Simulation summary

Q: What does r2SCAN+U give for AgCr3O8 [C2/m]?
A: The shear modulus is 29.2 GPa, the Young's modulus is 74.2 GPa, the Poisson ratio is 0.27, the density is 4.07 g/cm³, the hydrostatic bulk modulus is 42.1 GPa and the universal anisotropy index is 1.5.

Q: What does r2SCAN+rVV10 give for BiSc4Te3 [I4/mmm]?
A: The shear modulus is 36 GPa and the Young's modulus is 92 GPa.

Q: What does r2SCAN meta-GGA give for ScZr2Ni3 [P4/mmm]?
A: The shear modulus is 37.3 GPa, the Young's modulus is 102 GPa, the Poisson ratio is 0.36, the density is 6.91 g/cm³, the hydrostatic bulk modulus is 124 GPa and the universal anisotropy index is 0.02.

Q: What does r2SCAN meta-GGA give for HfTiCuAu [P4mm]?
A: The shear modulus is 65.9 GPa, the Young's modulus is 172 GPa, the Poisson ratio is 0.31, the density is 12.1 g/cm³, the hydrostatic bulk modulus is 147 GPa and the universal anisotropy index is 0.59.

Q: What does r2SCAN+rVV10 give for KTl5Br6 [C2/m]?
A: The shear modulus is 6.9 GPa, the Young's modulus is 18.7 GPa, the Poisson ratio is 0.35, the density is 5.95 g/cm³, the hydrostatic bulk modulus is 21.2 GPa and the universal anisotropy index is 9.9.

Q: What does r2SCAN meta-GGA give for Y2Sc2BiP [I4mm]?
A: The shear modulus is 47.5 GPa, the Young's modulus is 118 GPa, the Poisson ratio is 0.24, the density is 5.85 g/cm³, the hydrostatic bulk modulus is 74.9 GPa and the universal anisotropy index is 0.25.

Task: estimate the r2SCAN meta-GGA result for LaRhGa3 [I4mm].
Answer: shear modulus 32.9 GPa, Young's modulus 88.1 GPa, Poisson ratio 0.34, density 7.57 g/cm³, hydrostatic bulk modulus 90.9 GPa and universal anisotropy index 0.18

Task: estimate the r2SCAN+rVV10 result for MgZr5Sb2 [P-4m2].
Answer: shear modulus 47 GPa and Young's modulus 121 GPa

Task: estimate the r2SCAN meta-GGA result for BaCa2RuO5 [Immm].
Answer: shear modulus 70 GPa and Young's modulus 178 GPa

Q: What does r2SCAN meta-GGA give for inverse Heusler Mn2NiGa [F-43m]?
A: The shear modulus is 35.3 GPa, the Young's modulus is 96.4 GPa, the Poisson ratio is 0.37, the density is 7.64 g/cm³, the hydrostatic bulk modulus is 121 GPa and the universal anisotropy index is 55.

In the lab, V2AlC (P63/mmc) shows a shear modulus of 116 GPa and a Young's modulus of 235 GPa.
Q: What does r2SCAN meta-GGA give for vanadium aluminum carbide MAX phase [P63/mmc]?
A: The shear modulus is 139 GPa and the Young's modulus is 333 GPa.

Q: What does r2SCAN meta-GGA give for ScMgPd [P-62m]?
A: The shear modulus is 16.6 GPa, the Young's modulus is 46.9 GPa, the Poisson ratio is 0.41, the density is 5.07 g/cm³, the hydrostatic bulk modulus is 86.2 GPa and the universal anisotropy index is 0.72.